Calculated properties

* EuPdSi in P2_13: r²SCAN+U ⟨μ_spin(Eu)⟩ including induced moments 7.03 μB